DFT results

r²SCAN+rVV10 run on Li1 Sc1 Sr1 Te3 (space group P2_1/m) finished: volume of the unit cell (12 atoms) = 349.8 Å³, volume per atom = 29.15 Å³
PBEsol run on Hg1 Mg1 N4 Th2 (space group Pmm2) finished: volume of the unit cell = 126.9 Å³, number of formula units Z = 1
revPBE+D3 run on Bi1 O12 Pb3 V3 (space group Cc) finished: volume of the unit cell = 1262 Å³, number of formula units Z = 4
r2SCAN run on Mg2 O5 Ta2 (space group P-1) finished: volume of the unit cell = 409.0 Å³, number of formula units Z = 4
PBE run on Fe1 Ni1 Pd1 Pt1 (space group Pmmm) finished: volume of the unit cell (4 atoms) = 54.59 Å³
r²SCAN+D4 run on Se1 Te1 Ti1 (space group P3m1) finished: volume of the unit cell (Z = 1) = 75.36 Å³
PET-OMat-S (machine-learned potential) run on C1 Ca2 Fe2 N1 P2 (space group Imma) finished: volume of the unit cell (Z = 4) = 447.8 Å³
HISS run on Bi1 Sb3 Sc4 Se4 (space group I4mm) finished: volume of the unit cell (24 atoms) = 582.2 Å³
SevenNet-l3i5 (machine-learned potential) run on MnRu3Ga2 (space group P2/m) finished: volume of the unit cell = 82.16 Å³, number of atoms in the cell = 6
HSE06 run on Cl1 Eu1 F1 (space group P4/nmm) finished: volume of the unit cell = 120.1 Å³, number of atoms in the cell = 6, volume per atom = 20.01 Å³
PBEsol run on Pt2AuAg8 (space group C2/m) finished: volume of the unit cell (Z = 2) = 358.2 Å³
MACE-MPA-0 (machine-learned potential) run on Ga3 Ge1 (space group P6_3/mmc) finished: volume of the unit cell = 152.1 Å³, number of atoms in the cell = 8
PBE+D3(BJ) run on Hf3 Se2 Te4 (space group P3m1) finished: volume of the unit cell = 244.5 Å³, number of atoms in the cell = 9
PBEsol run on Hf1 N3 Nb1 Ti1 (space group I4mm) finished: volume of the unit cell (Z = 2) = 126.4 Å³, volume per atom = 10.53 Å³
HSE06 run on MgZn3S4 (space group P-43m) finished: volume of the unit cell = 164.9 Å³, number of atoms in the cell = 8, volume per atom = 20.61 Å³
PBEsol run on Ag4 Mg1 Ti1 (space group Cmmm) finished: volume of the unit cell = 200.3 Å³, number of atoms in the cell = 12
PBE run on Ba1 H4 Sr1 (space group P4/mmm) finished: volume of the unit cell = 113.9 Å³, number of formula units Z = 1
r²SCAN+rVV10 run on Cd1 Cu2 In2 Se5 (space group Cm) finished: volume of the unit cell (20 atoms) = 501.0 Å³
PET-MAD-S 1.6 (machine-learned potential) run on 9R Li (space group R-3m) finished: volume of the unit cell (hexagonal axes) = 189.7 Å³, number of atoms in the cell = 9
r2SCAN run on Eu1 O12 P4 Rb2 (space group I-4) finished: volume of the unit cell (Z = 2) = 593.2 Å³, volume per atom = 15.61 Å³
r²SCAN+D4 run on B1 Yb1 (space group Cmcm) finished: volume of the unit cell (8 atoms) = 141.6 Å³, volume per atom = 17.70 Å³
PBEsol run on C1 Hf4 N3 (space group Pmmm) finished: volume of the unit cell (Z = 1) = 92.39 Å³
PBEsol run on Al1 O4 V1 (space group C2/m) finished: volume of the unit cell (Z = 8) = 528.0 Å³
PBEsol run on B4 Cr2 Ta1 (space group Immm) finished: volume of the unit cell = 120.7 Å³, number of formula units Z = 2